Formula & Space group & Theory & Net moment per formula unit [μB] \\
\hline
MnNi$_{6}$Al intermetallic & Fm$\bar{3}$m & r²SCAN & 6.26 \\
Ba$_{3}$Y$_{4}$O$_{9}$ (barium yttrium oxide) & R32 & r²SCAN & 0.00 \\
LuBiO$_{4}$ (lutetium bismuth oxide) & Cmmm & r2SCAN+rVV10 & 0.00 \\
AuBi$_{2}$ intermetallic & C2/c & r²SCAN & 0.00 \\
La$_{2}$MgZrO$_{6}$ (lanthanum magnesium zirconium oxide) & R$\bar{3}$ & r²SCAN & 0.00 \\
LaPd$_{4}$P$_{2}$ (lanthanum palladium phosphide) & P4$_{2}$/mnm & r²SCAN & 0.00 \\
Ca$_{2}$(C$_{2}$)(CN$_{2}$) & C2/m & GGA-PBEsol & 0.00 \\
LiNb$_{5}$Ru$_{6}$ intermetallic & Immm & r²SCAN & 0.00 \\